Simulation summary

According to r2SCAN meta-GGA, V3BiO9 in No. 20 has an electron polaron level below the CBM of 1.58 eV and a self-trapping energy EST for electrons of 0.67 eV.

At the r2SCAN meta-GGA level, LaYO4 in No. 8 shows an electron polaron level below the CBM of 4.33 eV and a self-trapping energy EST for electrons of 2.80 eV.